formula	space group	functional	magnetic moment [μB/formula unit]
PbGeTeS	Pc	DFT-PBE	0.00
KPb2SbTe4	C2/m	r2SCANh	0.00